Simulation summary

Calculations on As3 Ga4 Sb1 (P3m1, No. 156) with GFN1-xTB (tight binding) yield a volume of the conventional unit cell (8 atoms) of 202.3 Å³ and a volume per atom of 25.29 Å³.
Calculations on magnesium lead tin selenide (MgPbSnSe3) (P3m1, No. 156) with GGA-PBEsol yield a cell volume (6 atoms) of 150.9 Å³ and a volume per atom of 25.16 Å³.
Calculations on As4 Ge1 Hg2 Sn1 (I-4, No. 82) with DFT-LDA yield a cell volume V of 418.2 Å³ and a number of formula units Z of 2.
With r2SCAN+rVV10, we obtain for copper nickel oxide (Cu3NiO4) (Fmmm, No. 69) a volume of the conventional unit cell (32 atoms) of 331.8 Å³.
Calculations on Mg4S2SeTe (I-42m) with r²SCAN yield a conventional cell volume of 415.0 Å³, a number of atoms in the cell of 16 and a volume per atom of 25.94 Å³.
Calculations on Cu3Ag intermetallic (P6_3/mmc, No. 194) with r²SCAN yield a unit cell volume of 103.6 Å³ and a number of atoms in the cell of 8.
With r2SCAN+SOC, we obtain for SrMg2Rh intermetallic (R3m, No. 160) a cell volume (hexagonal axes, 12 atoms) of 311.5 Å³ and a volume per atom of 25.96 Å³.
Calculations on scandium rhodium selenide (ScRhSe) (F-43m, No. 216) with r²SCAN yield a unit-cell volume (12 atoms) of 222.4 Å³.
Calculations on Ag5 Hg1 O6 Sb1 (P-31c, No. 163) with SevenNet-0 (machine-learned potential) yield a conventional cell volume of 393.0 Å³ and a number of formula units Z of 2.
With GGA-PBEsol, we obtain for C2 N3 Nb4 Ta1 (P-6m2, No. 187) a conventional cell volume (10 atoms) of 109.0 Å³.
With GGA-PBE, we obtain for Eu4O3Cl2 (P-3m1) a unit cell volume of 396.7 Å³ and a number of formula units Z of 2.
Calculations on barium calcium sulfide (Ba2CaS3) (P-3m1, No. 164) with WC yield a unit cell volume of 171.8 Å³, a number of formula units Z of 1 and a volume per atom of 28.64 Å³.